Calculated properties

With r2SCAN+U, we obtain for K2MnCl2F4 (I4/mmm) a hole mass (in the ab plane) of 11 m_e and a hole mass (along c) of 5.8 m_e.